- orthorhombic BaYCuTe2Se (Cmcm): r2SCAN+rVV10 Ba 5p PDOS per atom integrated over occupied states 6.0, occupied Ba 5p band centre relative to the VBM -13.46 eV, Y 4d PDOS per atom integrated over occupied states 1.9, Cu 3d PDOS per atom integrated over occupied states 9.8, occupied Cu 3d band centre relative to the VBM -2.02 eV, Te 5s PDOS per atom integrated over occupied states 1.8
- tetragonal lanthanum gallium chloride (La3Ga4Cl) (I4/mcm): r²SCAN Ga 4p PDOS per atom integrated over occupied states 2.1, occupied Ga 4p band center relative to the Fermi level -2.29 eV, Cl 3p PDOS per atom integrated over occupied states 5.1, occupied Cl 3p band center relative to the Fermi level -6.89 eV
- orthorhombic magnesium iridium boride (Mg2IrB6) (Pbam): r²SCAN Ir 5d PDOS per atom integrated over occupied states 7.7, occupied Ir 5d band center relative to the Fermi level -4.41 eV, B 2p PDOS per atom integrated over occupied states 2.8, occupied B 2p band center relative to the Fermi level -4.75 eV
- monoclinic bismuth molybdenum oxide (Bi2Mo3O12) (C2/c): r²SCAN Bi 6s PDOS per atom integrated over occupied states 1.8, occupied Bi 6s band centre relative to the VBM -7.96 eV, Bi 6p PDOS per atom integrated over occupied states 1.1, occupied Bi 6p band centre relative to the VBM -4.24 eV, Mo 4d PDOS per atom integrated over occupied states 3.4, occupied Mo 4d band centre relative to the VBM -4.34 eV
- Rb3La2SmS6 (C2/m): r2SCAN+rVV10 S 3p PDOS per atom integrated over occupied states 4.9, occupied S 3p band centre relative to the VBM -1.03 eV
- orthorhombic intermetallic V6Mn5Fe (Immm): r²SCAN V 3d PDOS per atom integrated over occupied states 3.9, occupied V 3d band center relative to the Fermi level -1.98 eV, Mn 3d PDOS per atom integrated over occupied states 5.8, occupied Mn 3d band center relative to the Fermi level -2.51 eV, Fe 3d PDOS per atom integrated over occupied states 6.7, occupied Fe 3d band center relative to the Fermi level -3.07 eV
- monoclinic Pb2GeCl6 (P21/c): r2SCAN+rVV10 Pb 6s PDOS per atom integrated over occupied states 2.0, occupied Pb 6s band centre relative to the VBM -6.79 eV, Pb 6p PDOS per atom integrated over occupied states 1.2, Ge 4s PDOS per atom integrated over occupied states 2.0, occupied Ge 4s band centre relative to the VBM -5.56 eV, Ge 4p PDOS per atom integrated over occupied states 1.5
- Sc4FeSb (C2/c): r²SCAN Sb 5p PDOS per atom integrated over occupied states 4.1, occupied Sb 5p band center relative to the Fermi level -3.34 eV
- tetragonal intermetallic Ba2Ga5Sn3 (P-4m2): r²SCAN Ba 5p PDOS per atom integrated over occupied states 5.9, occupied Ba 5p band center relative to the Fermi level -14.34 eV, Ga 4s PDOS per atom integrated over occupied states 1.3, occupied Ga 4s band center relative to the Fermi level -6.15 eV, Ga 4p PDOS per atom integrated over occupied states 2.2, occupied Ga 4p band center relative to the Fermi level -3.23 eV
- rhombohedral intermetallic La3Ru2 (R-3c): r²SCAN La 5d PDOS per atom integrated over occupied states 2.1, occupied La 5d band center relative to the Fermi level -1.66 eV, La 4f PDOS per atom integrated over occupied states 0.2, occupied La 4f band center relative to the Fermi level -1.32 eV, Ru 4d PDOS per atom integrated over occupied states 7.5, occupied Ru 4d band center relative to the Fermi level -1.58 eV
- orthorhombic Sc3SbTe2 (Immm): r2SCAN+rVV10 Te 5s PDOS per atom integrated over occupied states 1.7, occupied Te 5s band center relative to the Fermi level -12.83 eV, Te 5p PDOS per atom integrated over occupied states 4.7, occupied Te 5p band center relative to the Fermi level -4.51 eV
- Sc4AlSnN (Cmcm): r²SCAN Sc 3d PDOS per atom integrated over occupied states 1.7, occupied Sc 3d band center relative to the Fermi level -2.20 eV, Al 3p PDOS per atom integrated over occupied states 2.8, occupied Al 3p band center relative to the Fermi level -1.47 eV, Sn 5s PDOS per atom integrated over occupied states 1.4, occupied Sn 5s band center relative to the Fermi level -7.77 eV
- tetragonal barium strontium bromide (Ba3SrBr8) (I4/mmm): r2SCAN+rVV10 Ba 5p PDOS per atom integrated over occupied states 6.0, occupied Ba 5p band centre relative to the VBM -11.14 eV, Br 4p PDOS per atom integrated over occupied states 5.8, occupied Br 4p band centre relative to the VBM -1.18 eV
- Cr4GeC2S (P-6m2): r²SCAN C 2p PDOS per atom integrated over occupied states 3.4, occupied C 2p band center relative to the Fermi level -4.34 eV, S 3p PDOS per atom integrated over occupied states 4.6, occupied S 3p band center relative to the Fermi level -5.18 eV
- Ba5PtAu2O (Cmc21): r²SCAN O 2p PDOS per atom integrated over occupied states 5.2, occupied O 2p band center relative to the Fermi level -3.60 eV
- monoclinic C6H10N2Na2O10S2Zn (P21/c): r2SCAN+rVV10 N 2p PDOS per atom integrated over occupied states 4.1, occupied N 2p band centre relative to the VBM -5.11 eV, H 1s PDOS per atom integrated over occupied states 0.6, occupied H 1s band centre relative to the VBM -5.97 eV, S 3p PDOS per atom integrated over occupied states 1.4, occupied S 3p band centre relative to the VBM -6.92 eV
- tetragonal InSb4F13 (I-4): r²SCAN Sb 5p PDOS per atom integrated over occupied states 1.2, occupied Sb 5p band centre relative to the VBM -4.41 eV, F 2p PDOS per atom integrated over occupied states 5.6, occupied F 2p band centre relative to the VBM -4.09 eV
- Ba2TaMoO6 (Fm-3m): r2SCAN+U O 2p PDOS per atom integrated over occupied states 5.0, occupied O 2p band centre relative to the VBM -3.81 eV
- rhombohedral cesium mercury tin bromide (Cs2HgSn3Br8) (R3m): r2SCAN+rVV10 Cs 5p PDOS per atom integrated over occupied states 6.0, occupied Cs 5p band centre relative to the VBM -7.98 eV, Hg 5d PDOS per atom integrated over occupied states 10, occupied Hg 5d band centre relative to the VBM -4.51 eV, Sn 5s PDOS per atom integrated over occupied states 2.0, occupied Sn 5s band centre relative to the VBM -4.91 eV
- tetragonal palladium silver antimonide (Pd14AgSb) (P4/mmm): r²SCAN Pd 4d PDOS per atom integrated over occupied states 9.3, occupied Pd 4d band center relative to the Fermi level -2.45 eV, Ag 4d PDOS per atom integrated over occupied states 9.8, occupied Ag 4d band center relative to the Fermi level -4.23 eV, Sb 5s PDOS per atom integrated over occupied states 1.5, occupied Sb 5s band center relative to the Fermi level -10.33 eV
- CsNaU2O7 (P4/mmm): r²SCAN O 2p PDOS per atom integrated over occupied states 4.6, occupied O 2p band centre relative to the VBM -2.32 eV
- trigonal cesium palladium telluride (CsPd2Te3) (P-3m1): r2SCAN+rVV10 Te 5p PDOS per atom integrated over occupied states 4.4, occupied Te 5p band centre relative to the VBM -2.62 eV
- monoclinic C16H14CdN2O6 (C2/c): r2SCAN+rVV10 N 2p PDOS per atom integrated over occupied states 3.6, occupied N 2p band centre relative to the VBM -4.19 eV, H 1s PDOS per atom integrated over occupied states 0.6, occupied H 1s band centre relative to the VBM -5.99 eV, Cd 4d PDOS per atom integrated over occupied states 10, occupied Cd 4d band centre relative to the VBM -6.17 eV
- triclinic C16H13BrO4 (P-1): r2SCAN+rVV10 C 2p PDOS per atom integrated over occupied states 2.7, occupied C 2p band centre relative to the VBM -5.07 eV, H 1s PDOS per atom integrated over occupied states 0.7, occupied H 1s band centre relative to the VBM -5.69 eV, O 2p PDOS per atom integrated over occupied states 4.4, occupied O 2p band centre relative to the VBM -4.02 eV